Calculated properties

1. TaWSe4 (space group P-6m2): r2SCAN+rVV10 energy above the hull (EAH) 19 meV/atom, cohesive energy 5.35 eV/atom, density of states at the Fermi level 0.26 per eV per atom, unenhanced Sommerfeld coefficient γ 3.72 mJ/(mol K²), density 8.76 g cm⁻³, ΔE_f with SOC -0.744 eV/atom [measured: W0.50Ta0.50Se2 (alloy, CdCl2 type, R-3m): density = 8.999 g/cm³ (powder, X-ray density)]